With r2SCAN+rVV10, we obtain for BaGe₂Te₅ (space group P1, #1) a net magnetic moment of 0.00 μB per atom.
With PBEsol, we obtain for NaSr₂AcTe₂Se₂ (space group P2/m, #10) (remark: doubtful) a mean electronic relative permittivity of 6.126 and a long-wavelength refractive index (mean over directions) of 2.475.
With r2SCAN, we obtain for La₆Pd₁₃Zn₄ (space group Im3̄m, #229) a field gradient Vzz (La) of 8.77 ×10²¹ V/m², a field gradient's asymmetry (La) of 0.00, a quadrupole coupling size (La) of 43.7 MHz, a highest NQR line (La) of 9.36 MHz, a field gradient Vzz (Zn) of 8.33 ×10²¹ V/m² and a field gradient's asymmetry (Zn) of 0.00.
Calculations on Ti₄AuAsC₂ (space group P6̄m2, #187) with revTPSS yield a density of states within about 0.2 eV of the Fermi level of 0.723 states/eV per atom.
With r2SCAN+rVV10, we obtain for the Fm3̄m MnS(100)/Pnma Rb₂ZnCl₄(001) interface a work of separation of 0.31 J/m², a shortest distance across of 2.81 Å and an interface dipole of 1.08 eV.
With r2SCAN, we obtain for MgPd₈Ga₂ (space group C2/m, #12) a colour CIELAB (L*) of 81, a colour CIELAB (a*) of 1, a colour CIELAB (b*) of 3 and a colour CIELAB (C*) of 3.
Calculations on Cd₂OS (space group P3m1, #156) with r2SCAN yield a volume of 20.5 Å³ per atom.
With r2SCAN with HSE06 band edges, we obtain for substitutional Al on the Ti site in CaTiTeO₆ (space group P312, #149) (in the growth limit that most favours this defect) a formation energy with Fermi level at valence band top (charge -1) of 2.86 eV.